We ran r2SCAN on Li2PaNpO6 (R-3) and found that its unit cell volume (hexagonal axes) is 387.6 Å³, its number of atoms in the cell is 30 and its volume per atom is 12.92 Å³.
We ran r2SCAN on Cd3SnSe2Te2 (Pmmm) and found that its unit cell volume is 212.5 Å³ and its number of atoms in the cell is 8.